First-principles data

Hf2Pb3O9F2 in #15 was studied in r2SCAN+rVV10, where its cell volume V (Z = 4) equals 864.6 Å³.
Al3NPAs in #156 was studied in PBEsol, where its cell volume V equals 105.4 Å³, its number of atoms in the cell equals 6 and its volume per atom equals 17.57 Å³.
Within r2SCAN+rVV10, NaSnP in R3m is found to have a cell volume V (hexagonal axes) of 229.7 Å³ and a number of atoms in the cell of 9.
PtCo3 in #59 was studied in PBEsol, where its cell volume V (Z = 2) equals 93.23 Å³.